First-principles data

* Pt2GeSi (Pmn21, orthorhombic): PBEsol volume of the unit cell 124.2 Å³, number of formula units Z 2
* BaNi2P2 (I4/mmm): PET-OMat-S (machine-learned potential) volume of the conventional unit cell 186.1 Å³, number of atoms in the cell 10
* KTlTeSe4 (Cm, monoclinic): MACE-MPA-0 (machine-learned potential) unit cell volume 445.2 Å³, number of atoms in the cell 14
* Ti3B2C2 (R-3m): r2SCAN volume of the conventional unit cell (hexagonal axes, Z = 3) 198.9 Å³, volume per atom 9.470 Å³
* ordered Mg0.5Zn0.5Ge0.5Si0.5As2 (I-4, tetragonal): r2SCAN volume of the conventional unit cell (16 atoms) 368.5 Å³
* tantalum(III) chloride (C2/m, monoclinic): r2SCAN unit cell volume 390.6 Å³, number of formula units Z 4
* Ca4Ru4BC3 (I4mm, tetragonal): PET-MAD-S 1.6 (machine-learned potential) volume of the unit cell (24 atoms) 464.2 Å³
* Si5Ge4Sn (Imm2, orthorhombic): PET-OMat-S (machine-learned potential) conventional cell volume 461.4 Å³, number of formula units Z 2
* VCrB2 (Amm2, orthorhombic): PBEsol unit cell volume 67.84 Å³, number of formula units Z 2
* CsCl-type MgRh (Pm-3m, cubic): PBEsol unit-cell volume 29.30 Å³, number of atoms in the cell 2
* Ag(NH3)2F·2NH3 (Pnna, orthorhombic): r²SCAN+rVV10 cell volume V (Z = 4) 596.9 Å³
* TaSiGe (P4/nmm): PBEsol unit cell volume 95.24 Å³, number of atoms in the cell 6
* orthorhombic germanium(II) sulfide (Pnma, orthorhombic): LDA volume of the conventional unit cell (8 atoms) 151.6 Å³, volume per atom 18.95 Å³
* TaW6Ru (P4/mmm): HSE12s cell volume V 125.6 Å³, number of atoms in the cell 8
* Sr2FeOsO6 (P4/m, tetragonal): r²SCAN+U cell volume V (Z = 1) 122.5 Å³
* SnVO3(PO4) (P-1, triclinic): r²SCAN+rVV10 unit cell volume (20 atoms) 299.8 Å³
* Gd10Mg4Zn5 (I4/m): r2SCAN cell volume (38 atoms) 978.5 Å³, volume per atom 25.75 Å³
* Ba3Nb2TiO9 (P-3m1, trigonal): PET-OMAD-S (machine-learned potential) volume of the unit cell (15 atoms) 198.8 Å³
* C54 titanium disilicide (Fddd, orthorhombic): PET-OMat-S (machine-learned potential) cell volume V (24 atoms) 339.4 Å³
* Ga5Al3P8 (R3m, rhombohedral): PET-OMAD-S (machine-learned potential) unit-cell volume (hexagonal axes) 971.6 Å³, number of formula units Z 3
* Pd4In3Sn3 (Pm, monoclinic): PET-OMat-S (machine-learned potential) conventional cell volume 423.9 Å³, number of atoms in the cell 20
* Rh2TiSn (I4/mmm, tetragonal): optB88-vdW unit-cell volume 126.4 Å³, number of formula units Z 2
* YGaC (Cmcm, orthorhombic): r2SCAN cell volume V (Z = 4) 192.2 Å³
* C6H14P4O4Te2 (P-1): rVV10 cell volume V (Z = 1) 408.1 Å³, volume per atom 13.60 Å³